Simulation summary

Calculations on orthorhombic TmRhAl in Pnma, No. 62 with DFT (r2SCAN) yield a principal EFG component V<sub>zz</sub> at the Rh site of 9.35 ×10²¹ V/m², a rhodium electric field gradient (EFG) asymmetry parameter of 0.47, a principal EFG component V<sub>zz</sub> at the Al site of -1.39 ×10²¹ V/m², an aluminum electric field gradient (EFG) asymmetry parameter of 0.16, a size of the Al NMR quadrupolar coupling C<sub>Q</sub> of 4.94 MHz and a maximum aluminum nuclear quadrupole resonance (NQR) frequency of 1.47 MHz. With DFT (r2SCAN), we obtain for YRu2Zn2B in P4/mmm a principal EFG component V<sub>zz</sub> at the Zn site of -1.07 ×10²¹ V/m², a zinc electric field gradient (EFG) asymmetry parameter of 0.00, a size of the Zn NMR quadrupolar coupling C<sub>Q</sub> of 3.16 MHz, a maximum zinc nuclear quadrupole resonance (NQR) frequency of 0.948 MHz, a principal EFG component V<sub>zz</sub> at the B site of 1.54 ×10²¹ V/m² and a boron electric field gradient (EFG) asymmetry parameter of 0.00. With DFT (r2SCAN), we obtain for tetragonal Y<sub>2</sub>RuPd in P4/mmm, No. 123 a principal EFG component V<sub>zz</sub> at the Y site of 2.64 ×10²¹ V/m², an yttrium electric field gradient (EFG) asymmetry parameter of 0.40, a principal EFG component V<sub>zz</sub> at the Ru site of -5.60 ×10²¹ V/m², a ruthenium electric field gradient (EFG) asymmetry parameter of 0.00, a size of the Ru NMR quadrupolar coupling C<sub>Q</sub> of 62.3 MHz and a maximum ruthenium nuclear quadrupole resonance (NQR) frequency of 18.7 MHz. With DFT (r2SCAN), we obtain for monoclinic FePd<sub>6</sub>Cu<sub>2</sub> in C2/m, No. 12 a principal EFG component V<sub>zz</sub> at the Fe site of -2.84 ×10²¹ V/m², an iron electric field gradient (EFG) asymmetry parameter of 0.56, a principal EFG component V<sub>zz</sub> at the Cu site of -1.18 ×10²¹ V/m², a copper electric field gradient (EFG) asymmetry parameter of 0.04, a size of the Cu NMR quadrupolar coupling C<sub>Q</sub> of 6.28 MHz and a maximum copper nuclear quadrupole resonance (NQR) frequency of 3.14 MHz. With DFT (r2SCAN), we obtain for monoclinic Ba<sub>2</sub>BiV<sub>3</sub>O<sub>11</sub> in P2<sub>1</sub>/c, No. 14 a principal EFG component V<sub>zz</sub> at the Bi site of -15.1 ×10²¹ V/m², a bismuth electric field gradient (EFG) asymmetry parameter of 0.58, a size of the Bi NMR quadrupolar coupling C<sub>Q</sub> of 154 MHz and a maximum bismuth nuclear quadrupole resonance (NQR) frequency of 24.9 MHz. Calculations on hexagonal Sr<sub>2</sub>(NO<sub>3</sub>)(OH)<sub>3</sub> in P-62m, No. 189 with DFT (r2SCAN) yield a principal EFG component V<sub>zz</sub> at the Sr site of -3.95 ×10²¹ V/m², a strontium electric field gradient (EFG) asymmetry parameter of 0.00, a size of the Sr NMR quadrupolar coupling C<sub>Q</sub> of 29.1 MHz, a maximum strontium nuclear quadrupole resonance (NQR) frequency of 4.85 MHz, a principal EFG component V<sub>zz</sub> at the N site of -0.49 ×10²¹ V/m² and a nitrogen electric field gradient (EFG) asymmetry parameter of 0.00. With DFT (r2SCAN), we obtain for rhombohedral BaNi<sub>2</sub>Ge in R-3m, No. 166 a principal EFG component V<sub>zz</sub> at the Ba site of -21.6 ×10²¹ V/m², a barium electric field gradient (EFG) asymmetry parameter of 0.00, a size of the Ba NMR quadrupolar coupling C<sub>Q</sub> of 123 MHz, a maximum barium nuclear quadrupole resonance (NQR) frequency of 61.5 MHz, a principal EFG component V<sub>zz</sub> at the Ni site of 3.90 ×10²¹ V/m² and a nickel electric field gradient (EFG) asymmetry parameter of 0.00. Calculations on triclinic KTc<sub>2</sub>Cl<sub>11</sub> in P-1, No. 2 with r2SCAN+rVV10 yield a principal EFG component V<sub>zz</sub> at the K site of -0.68 ×10²¹ V/m², a potassium electric field gradient (EFG) asymmetry parameter of 0.59, a size of the K NMR quadrupolar coupling C<sub>Q</sub> of 0.996 MHz and a maximum potassium nuclear quadrupole resonance (NQR) frequency of 0.526 MHz. With DFT (r2SCAN), we obtain for tetragonal Ti<sub>3</sub>Nb<sub>2</sub> in I4/mmm, No. 139 a principal EFG component V<sub>zz</sub> at the Nb site of 2.78 ×10²¹ V/m², a niobium electric field gradient (EFG) asymmetry parameter of 0.56, a size of the Nb NMR quadrupolar coupling C<sub>Q</sub> of 21.5 MHz and a maximum niobium nuclear quadrupole resonance (NQR) frequency of 3.49 MHz. With r2SCAN+rVV10, we obtain for trigonal KYZnCl<sub>6</sub> in P-31c, No. 163 a principal EFG component V<sub>zz</sub> at the Zn site of -0.39 ×10²¹ V/m², a zinc electric field gradient (EFG) asymmetry parameter of 0.00, a size of the Zn NMR quadrupolar coupling C<sub>Q</sub> of 1.14 MHz, a maximum zinc nuclear quadrupole resonance (NQR) frequency of 0.342 MHz, a principal EFG component V<sub>zz</sub> at the Cl site of -5.72 ×10²¹ V/m² and a chlorine electric field gradient (EFG) asymmetry parameter of 0.92. Calculations on orthorhombic HfTi<sub>2</sub>Rh in Immm, No. 71 with DFT (r2SCAN) yield a principal EFG component V<sub>zz</sub> at the Hf site of 6.80 ×10²¹ V/m², a hafnium electric field gradient (EFG) asymmetry parameter of 0.72, a size of the Hf NMR quadrupolar coupling C<sub>Q</sub> of 554 MHz, a maximum hafnium nuclear quadrupole resonance (NQR) frequency of 112 MHz, a principal EFG component V<sub>zz</sub> at the Ti site of 2.44 ×10²¹ V/m² and a titanium electric field gradient (EFG) asymmetry parameter of 0.83. Calculations on tetragonal Mg<sub>6</sub>MnVO<sub>8</sub> in P4/mmm, No. 123 with r2SCAN+U yield a principal EFG component V<sub>zz</sub> at the Mn site of 2.04 ×10²¹ V/m², a manganese electric field gradient (EFG) asymmetry parameter of 0.15, a size of the Mn NMR quadrupolar coupling C<sub>Q</sub> of 16.2 MHz, a maximum manganese nuclear quadrupole resonance (NQR) frequency of 4.85 MHz, a principal EFG component V<sub>zz</sub> at the V site of -0.49 ×10²¹ V/m² and a vanadium electric field gradient (EFG) asymmetry parameter of 0.97. With r2SCAN+rVV10, we obtain for Rb3Sr2NpSe6 in C2/m a principal EFG component V<sub>zz</sub> at the Sr site of 2.25 ×10²¹ V/m², a strontium electric field gradient (EFG) asymmetry parameter of 0.16, a size of the Sr NMR quadrupolar coupling C<sub>Q</sub> of 16.6 MHz and a maximum strontium nuclear quadrupole resonance (NQR) frequency of 2.76 MHz. Calculations on tetragonal V<sub>4</sub>W<sub>4</sub>Mo in I4/mmm, No. 139 with DFT (r2SCAN) yield a principal EFG component V<sub>zz</sub> at the Mo site of 1.57 ×10²¹ V/m², a molybdenum electric field gradient (EFG) asymmetry parameter of 0.00, a size of the Mo NMR quadrupolar coupling C<sub>Q</sub> of 0.837 MHz and a maximum molybdenum nuclear quadrupole resonance (NQR) frequency of 0.251 MHz. Calculations on UTe2Cl2 in C2/m with r2SCAN+rVV10 yield a principal EFG component V<sub>zz</sub> at the Cl site of 4.32 ×10²¹ V/m², a chlorine electric field gradient (EFG) asymmetry parameter of 0.92, a size of the Cl NMR quadrupolar coupling C<sub>Q</sub> of 8.53 MHz and a maximum chlorine nuclear quadrupole resonance (NQR) frequency of 4.84 MHz. With DFT (r2SCAN), we obtain for cubic Eu(BH<sub>4</sub>)<sub>3</sub> in Fm-3c, No. 226 a principal EFG component V<sub>zz</sub> at the B site of -0.26 ×10²¹ V/m², a boron electric field gradient (EFG) asymmetry parameter of 0.88, a size of the B NMR quadrupolar coupling C<sub>Q</sub> of 0.253 MHz, a maximum boron nuclear quadrupole resonance (NQR) frequency of 0.142 MHz, a principal EFG component V<sub>zz</sub> at the H site of 1.75 ×10²¹ V/m² and a hydrogen electric field gradient (EFG) asymmetry parameter of 0.19.